Simulation summary

Cr3B7O13I boracite | r²SCAN+U | net magnetic moment: 0.00 μB per formula unit
B20 manganese monogermanide | GGA-PBEsol (remark: other calculations of this phase find no net moment) | net magnetic moment: 1.87 μB/formula unit
Ta6Sr3Si4O26 in P-62m | HSE06 | magnetic moment per formula unit: 0.00 μB
CsPSe3 in C2/c | r²SCAN+rVV10 | magnetic moment: 0.00 μB/formula unit
HfCuAg2 in Cmcm | r²SCAN | net magnetic moment: 0.00 μB per formula unit
PtEu4Mg in F-43m | PBE+U (remark: another spin order may be lower) | magnetic moment: 29.54 μB/formula unit
NbCrS2Se2 in P2/m | LDA (remark: another spin order may be lower) | net moment per formula unit: 2.21 μB
Sc3P in Pnma | r²SCAN+rVV10 | net moment: 0.00 μB/formula unit
PdLa2SiO6 in C2/m | r²SCAN | total magnetic moment: 0.00 μB/formula unit
high-temperature hexagonal barium monoaluminate | r²SCAN | total magnetic moment per formula unit: 0.00 μB
Ru4La8I3 in R-3m | r²SCAN+rVV10 | magnetic moment: 0.00 μB/formula unit
Ga8Li19C48 in P-3m1 | r²SCAN+rVV10 | total magnetic moment: 0.00 μB/formula unit